* Ga3CoY3Si2 in P-62m: r²SCAN electrons per atom (filled shells, Y 4d) 2.2, band centre from the Fermi level (filled shells, Y 4d) -2.77 eV, electrons per atom (filled shells, Co 3d) 7.9, band centre from the Fermi level (filled shells, Co 3d) -1.74 eV, electrons per atom (filled shells, Ga 4s) 1.1, band centre from the Fermi level (filled shells, Ga 4s) -7.02 eV
* HfPu2Tl2Se6 in C2/m: r2SCAN+rVV10 electrons per atom (filled shells, Hf 5d) 2.6, electrons per atom (filled shells, Se 4p) 4.5, band centre from the valence band top (filled shells, Se 4p) -2.83 eV
* C12H16GaNO5W in P-1: r2SCAN+rVV10 electrons per atom (filled shells, N 2p) 3.4, band centre from the valence band top (filled shells, N 2p) -5.32 eV, electrons per atom (filled shells, H 1s) 0.8, band centre from the valence band top (filled shells, H 1s) -4.51 eV, electrons per atom (filled shells, Ga 4s) 0.9, band centre from the valence band top (filled shells, Ga 4s) -6.07 eV
* CoMnO3 in C2/m: r2SCAN+U electrons per atom (filled shells, Co 3d) 7.2, band centre from the valence band top (filled shells, Co 3d) -2.84 eV, electrons per atom (filled shells, Mn 3d) 4.8, band centre from the valence band top (filled shells, Mn 3d) -4.48 eV, electrons per atom (filled shells, O 2p) 5.0, band centre from the valence band top (filled shells, O 2p) -3.80 eV